Simulation summary

orthorhombic SrFe2AsN (Cmcm); r²SCAN; log-log slope of magnetic moment versus volume: 0.64; B: 96.5 GPa
hexagonal NbCoRu intermetallic (P6_3/mmc); r²SCAN; log-log slope of magnetic moment versus volume: 6.09; B: 248 GPa